DFT results

- Ta3V2Os3 (C2): DFT (r2SCAN) unit cell volume 245.8 Å³, number of formula units Z 2
- tetragonal NaHS (P4/nmm): r²SCAN+D4 unit cell volume 113.3 Å³, number of formula units Z 2, volume per atom 18.89 Å³
- trigonal ordered WS$_{0.25}$Se$_{1.75}$ (P3m1): optB88-vdW unit cell volume 252.3 Å³, number of atoms in the cell 12
- zincblende ZnSe (F$\bar{4}$3m): DFT (PBEsol) unit cell volume (8 atoms) 178.4 Å³, volume per atom 22.31 Å³
- rhombohedral SnKH$_{3}$ (R3m): DFT (r2SCAN) unit cell volume (hexagonal axes) 311.7 Å³, number of atoms in the cell 15
- orthorhombic ZnNdCsSe$_{3}$ (Cmcm): r²SCAN+rVV10 unit cell volume 747.6 Å³, number of atoms in the cell 24
- AlWN3 (P21/m): PET-MAD-S 1.6 (machine-learned potential) unit cell volume (10 atoms) 131.1 Å³, volume per atom 13.11 Å³
- Mn6FeIr2Ga (I41md): DFT (r2SCAN) unit cell volume 546.4 Å³, number of formula units Z 4
- rhombohedral CdTe (R3m): hybrid DFT (HSE06) unit cell volume (hexagonal axes) 1060 Å³, number of atoms in the cell 30
- CaAu2GaGe (P4/nmm): DFT (r2SCAN) unit cell volume 202.9 Å³, number of atoms in the cell 10
- monoclinic GaInOSe$_{2}$ (Cc): DFT (PBEsol) unit cell volume (20 atoms) 524.6 Å³
- monoclinic SiTe$_{2}$ (P2$_{1}$/c): r²SCAN+rVV10 unit cell volume 1706 Å³, number of atoms in the cell 48